First-principles data

Crystal	Method	Remark	Refractive index at a wavelength of 633 nm
amorphous (In2O3)0.676(Al2O3)0.12(SnO2)0.148(Ga2O3)0.056	r2SCAN with HSE06's shift	a learned potential made the glass	2.056
amorphous Sn57In32Ga11 oxide	r2SCAN with HSE06's shift	a learned potential made the glass	2.085